Simulation summary

compound & space group & system & functional & computed minimum direct band gap [eV] \\
\hline
ordered Mg0.8Zn0.2S & R3m & +1.5% [11-20] uniaxial strain & HSE03 & 3.581 \\
CuBOSe & Cc & - & DFT-HSE06 & 2.686 \\
CsKHgTe & F-43m & - & DFT-r2SCAN & 2.419 \\
Cd3Be2SSe4 & R3m & - & DFT-PBEsol & 0.878 \\